We ran PBEsol+SOC on neptunium hexaboride (space group P4/mmm) and found that its computed band gap is 0.00 eV. We ran DFT (PBEsol) on Ta2WTi (space group P4/mmm) and found that its computed band gap is 0.00 eV. We ran hybrid DFT (HSE06) on Al3AsSb2 (space group P3m1) (biaxially strained by -2.4% in the (0001) plane, cell otherwise fixed) and found that its computed band gap is 1.28 eV. We ran DFT (r2SCAN) on Ba4Zn3In (space group I4/mmm) and found that its computed band gap is 0.00 eV. We ran hybrid DFT (HSE06) on CsSmGeSe4 (space group P212121) (on the r2SCAN+rVV10 structure) (remark: 4f levels left out) and found that its computed band gap is 2.57 eV. Measurements on it find a band gap of 2.2 eV (orthorhombic). When Hg3S2Te (space group P6_3mc) is calculated with DFT (PBEsol), the computed band gap is 0.00 eV. We ran hybrid DFT (HSE06) on Li7OF5 (space group Cmcm) and found that its computed band gap is 6.28 eV. We ran DFT (r2SCAN) on BaSb3 (space group P2_1/c) (under 6 GPa pressure) and found that its computed band gap is 0.00 eV.